DFT results

Compound  Symmetry  System  Theory  Remark  Result
Bi5HfLa3  P6_3/mcm, #193  (11-20) slab, La-terminated, with Bi, 2 La, 2 Bi and Hf2Bi4 beneath  r2SCAN+rVV10  -  mean in-plane tensile surface stress 0.7 N/m
Rb2Gd2TeS3  P3m1  -  HSE06  -  calculated Eg 1.77 eV
Sn2PdTi8  C2/m, #12  -  r²SCAN  -  product of resistivity and electron mean free path along the least favourable axis 42.6 ×10⁻¹⁶ Ω m²
In4Au2Pd3  C2/m, #12  -  r²SCAN  -  average net Bader charge per Pd atom -0.47 e; average net Bader charge per Au atom -0.56 e; average net Bader charge per In atom 0.63 e
Al2Mg2Se5  P-3m1, #164  +1.5% shear strain between [1-100] and [0001]  TM  -  hole conductivity effective mass (directional harmonic mean) 0.684 m_e
ordered Sn2CdSe0.5Te2.5  P3m1, #156  on the lattice of Sn4Ge2SeTe5  TASK  -  electronic DOS in a window of about ±0.4 eV centered on the Fermi energy 0.105 states/eV per atom
Nb3Ti3Zr  P2_1/m, #11  -  r²SCAN  -  density of electronic states at εF 1.28 per eV per atom
Cs3RbNa2As2  P3m1  -  HSEsol  -  electron effective mass m* 0.16 m_e
AuNbZr  P4/nmm, #129  -  r²SCAN  metallic, and in good metals electrons carry most of the heat  B/G ratio 3.08; vl 4.41 km/s; vt 2.10 km/s; vm 2.36 km/s; Debye characteristic temperature 262 K; minimum lattice thermal conductivity 0.67 W m-1 K-1
B2NP  Pmc21  -2.4% biaxial strain in the (100) plane  GAM  -  strain energy 20.70 meV atom⁻¹; mean biaxial stress (tension positive) -16.06 GPa
Mg2PdPt6  P42/mnm  -  r²SCAN  -  volume 15.3 Å³/atom
V3Fe2CuO12  P-1, #2  -  r2SCAN+U  -  second-order elastic constant C11 205 GPa; second-order elastic constant C12 62.8 GPa; second-order elastic constant C13 69.0 GPa; second-order elastic constant C22 107 GPa; second-order elastic constant C23 41.1 GPa; second-order elastic constant C33 104 GPa